Simulation summary

Mg$_3$O(CO$_3$)$_2$ (#121) by r2SCAN -> E$_{hull}$ 103 meV per atom, cohesive energy per atom 5.59 eV atom⁻¹, volumetric mass density 2.20 g cm⁻³
ordered In$_{0.125}$Ga$_{0.75}$Al$_{0.125}$ (#38) by r2SCAN -> avg. Bader charge (In) 0.09 e, avg. Bader charge (Ga) -0.12 e, avg. Bader charge (Al) 0.60 e
ZnGa$_2$SnAs$_4$ (#121) by PET-OMat-S (machine-learned potential) -> G$_{Hill}$ 31.46 GPa, polycrystalline Young's modulus (Hill) 79.26 GPa, stiffness matrix element C11 82.28 GPa, stiffness matrix element C12 41.75 GPa, stiffness matrix element C13 40.40 GPa, stiffness matrix element C33 84.65 GPa
monoclinic HfO$_2$, Li–Ba defect pair ($\mathrm{Li_{i}}$–$\mathrm{Ba_{Hf}}$) by HSE06 (remark: the host may rearrange around Ba_Hf(0)) -> pair binding energy (energy released on pairing) for neutral defects 4.35 eV
La2Pt3AuSb4 (P-4m2) by r2SCAN -> n(La 5d) per atom summed over filled states 2.1, normalized first moment of the occupied La 5d projected density of states about E$_F$ -2.79 eV, n(La 4f) per atom summed over filled states 0.2, normalized first moment of the occupied La 4f projected density of states about E$_F$ -1.72 eV, n(Pt 5d) per atom summed over filled states 9.1, normalized first moment of the occupied Pt 5d projected density of states about E$_F$ -3.86 eV
β′-Mg$_9$Si$_5$ (11$\bar{2}$3) surface, Si termination above Mg$_2$Si$_3$, Si and Mg by r2SCAN -> electron work function 3.96 eV
Y$_4$N$_2$Te$_2$Se (#12) by r2SCAN (remark: without LO-TO splitting) -> highest optical phonon frequency at Γ 641 cm-1
CrNi$_6$Sn (#123), uniaxial [001] strain of +2% by PBEsol -> calculated bandgap energy 0.00 eV
AuSn2 (Pnnm) by HISS+SOC -> density of states within about 0.2 eV of the Fermi energy 0.239 states/eV per atom
LaIrH$_6$ (#166) by r2SCAN shifted to the HSE06 gap -> direct optical absorption onset E$_{onset}$ at 1 μm⁻¹ 3.32 eV, calculated absorption threshold measured from the band-gap energy 0.01 eV, direct optical absorption onset E$_{onset}$ at 10 μm⁻¹ 3.47 eV, α$_{dir}$(589 nm) 0.00 per μm, limiting efficiency of a 0.5-micrometre-thick solar cell based on the direct absorption spectrum 2.2 %
Nb$_2$Mo$_8$Ga (#12) by r2SCAN -> imaginary part of the interband dielectric function at 3 eV 25, imaginary part of the interband dielectric function at 5 eV 17
NbSe$_2$S (#11) by r2SCAN+rVV10 -> exfoliation energy (E$_{exf}$) 25.5 meV/Å², E$_{exfol}$/atom 57 meV per atom, monolayer DOS at E$_F$ 0.27 per eV per atom, work function W of the 2D sheet 4.77 eV, out-of-plane distance between a layer's outermost nuclei 6.02 angstrom
RbTa$_2$Se$_4$ (#12) by r2SCAN+rVV10 -> avg. Bader charge (Rb) 0.81 e, avg. Bader charge (Ta) 1.56 e, avg. Bader charge (Se) -0.99 e
Yb$_4$Mg$_4$Fe$_3$H$_{22}$ (#215), hole transport by HSE06+SOC (remark: The holes are so heavy that they may hop rather than move in bands, which the calculation assumes) -> thermoelectric power at 900 K and a carrier density of 1e+18 cm⁻³ -827 μV/K, thermoelectric power at 900 K and a carrier density of 1e+21 cm⁻³ 439 μV/K
In5GaS7 (P21/m) by r2SCAN+SOC -> energy separation of the spin-split valence bands 0.00 meV, VB spin-splitting coefficient α 0.00 eV Å, conduction-electron spin splitting 0.00 meV, conduction band spin splitting parameter α$_c$ 0.00 eV Å
LaBiO2S (P21/m) by r2SCAN shifted to the HSE06 gap -> direct optical absorption onset E$_{onset}$ at 1 μm⁻¹ 3.76 eV, calculated absorption threshold measured from the band-gap energy 0.36 eV, direct optical absorption onset E$_{onset}$ at 10 μm⁻¹ 4.14 eV, α$_{dir}$(589 nm) 0.00 per μm, limiting efficiency of a 0.5-micrometre-thick solar cell based on the direct absorption spectrum 0.4 %